crystal & space group & method & remark & result & experiment \\
\hline
cesium iridium fluoride (Cs$_{2}$IrF$_{6}$) & P-3m1 & r²SCAN & - & Neel temperature 1.9 K; mean field temperature 3.7 K; Curie Weiss temperature -2.2 K; magnon bandwidth 2.1 meV; fastest magnon speed 1.2 km/s; slowest magnon speed 0.48 km/s & - \\
potassium zinc manganese bromide (KZnMnBr$_{5}$) & C2/c & r2SCAN+U+rVV10 & - & Neel temperature 13 K; mean field temperature 40 K; Curie Weiss temperature -43 K; magnon bandwidth 4.3 meV; fastest magnon speed 3.0 km/s; slowest magnon speed 0.73 km/s & - \\
monoclinic Ga$_{2}$MnS$_{4}$ & - & r²SCAN & - & Neel temperature 32 K; mean field temperature 51 K; Curie Weiss temperature -77 K; magnon bandwidth 7.3 meV; fastest magnon speed 2.7 km/s; slowest magnon speed 1.6 km/s & Néel temperature = 23.5 K (alpha, monoclinic), Curie-Weiss temperature = -50 K (alpha, monoclinic) \\
magnesium iron tungsten oxide (Mg$_{2}$FeWO$_{6}$) & P2$_{1}$/c & r2SCAN+U & - & Neel temperature 14 K; mean field temperature 19 K; Curie Weiss temperature -24 K; magnon bandwidth 2.8 meV; fastest magnon speed 1.8 km/s; slowest magnon speed 1.4 km/s & - \\
vanadium hydride (VH$_{2}$) & I4/mmm & r²SCAN & The state that began with all its spins parallel has lost its moments, and lies 139 meV per spin above this order in r2SCAN, which is far more than parallel spins do in the model. So its spins don't follow the model, and none of these values can be relied on & Neel temperature 937 K; mean field temperature 1110 K; magnon bandwidth 501 meV & - \\
Sr2CoSbO6 & I4/mmm & r²SCAN & - & Neel temperature 94 K; mean field temperature 165 K; Curie Weiss temperature -353 K; magnon bandwidth 38 meV; fastest magnon speed 22 km/s; slowest magnon speed 7.3 km/s & Sr2CoSbO6 (ordered double perovskite): Néel temperature = 40 K (approximate) \\
sodium cadmium cobalt oxide (Na$_{2}$CdCoO$_{4}$) & I-4 & r2SCAN+U & - & Neel temperature 32 K; mean field temperature 75 K; Curie Weiss temperature -92 K; magnon bandwidth 14 meV; fastest magnon speed 8.0 km/s & - \\
CuAgPO$_{4}$ & P2$_{1}$/c & r²SCAN & - & Neel temperature 15 K; mean field temperature 60 K; Curie Weiss temperature -47 K; magnon bandwidth 27 meV; fastest magnon speed 11 km/s; slowest magnon speed 2.1 km/s & - \\
scandium nitride (Sc$_{2}$N) & P6$_{3}$mc & r²SCAN & - & Neel temperature 213 K; mean field temperature 287 K; Curie Weiss temperature 238 K; magnon bandwidth 528 meV & - \\
CuMg$_2$O$_6$Te & P1, No. 1 & r2SCAN+U & - & Neel temperature 3.9 K; mean field temperature 5.1 K; Curie Weiss temperature 1.3 K; magnon bandwidth 3.6 meV; fastest magnon speed 1.0 km/s; slowest magnon speed 0.48 km/s & - \\
VB$_{2}$O$_{4}$ & C2/c & r2SCAN+U & - & Neel temperature 157 K; mean field temperature 1180 K; Curie Weiss temperature -1200 K; magnon bandwidth 202 meV; fastest magnon speed 68 km/s; slowest magnon speed 10 km/s & - \\
lithium iron gallium oxide (Li$_{2}$FeGaO$_{4}$) & P2/m & r2SCAN+U & - & Neel temperature 38 K; mean field temperature 79 K; Curie Weiss temperature 16 K; magnon bandwidth 16 meV; fastest magnon speed 2.4 km/s; slowest magnon speed 0.36 km/s & - \\
copper manganese oxide (Cu$_{2}$MnO$_{5}$) & C2/m & r²SCAN & - & Neel temperature 158 K; mean field temperature 279 K; Curie Weiss temperature -184 K; magnon bandwidth 237 meV; fastest magnon speed 38 km/s; slowest magnon speed 14 km/s & - \\
vanadium fluoride (VF$_{4}$) & I4/mmm & r2SCAN+U+rVV10 & - & Neel temperature 49 K; mean field temperature 117 K; Curie Weiss temperature -124 K; magnon bandwidth 60 meV; fastest magnon speed 25 km/s & - \\
VFr$_{2}$Cl$_{5}$F & I4mm & r2SCAN+U+rVV10 & - & Neel temperature 0.67 K; mean field temperature 1.6 K; Curie Weiss temperature -1.7 K; magnon bandwidth 0.86 meV; fastest magnon speed 0.67 km/s & - \\
FeC$_{6}$H$_{2}$O$_{4}$N$_{2}$·2H$_{2}$O & P-1 & r2SCAN+rVV10 & - & Neel temperature 24 K; mean field temperature 51 K; Curie Weiss temperature -43 K; magnon bandwidth 7.0 meV; fastest magnon speed 6.3 km/s; slowest magnon speed 1.2 km/s & - \\